Within r2SCAN+rVV10, monolayer SnSe in contact with TaN(110) (remark: the sheet didn't stay whole) is found to have a work of separation without relaxation of 3.79 J/m².